Formula  Space group  Method  Result
rock-salt ZnTe  -  PET-OMat-S (machine-learned potential)  conventional cell volume 193.5 Å³; number of formula units Z 4; volume per atom 24.18 Å³
Pt₄Cu  I4/mmm  PET-OMat-S (machine-learned potential)  conventional cell volume 148.7 Å³; number of atoms in the cell 10; volume per atom 14.87 Å³
GdRh  Pm-3m  PBE0  conventional cell volume (2 atoms) 41.46 Å³
SrCa₂LaNiFeNb₂O₁₂  Cc  r2SCAN meta-GGA  conventional cell volume 980.8 Å³; number of atoms in the cell 80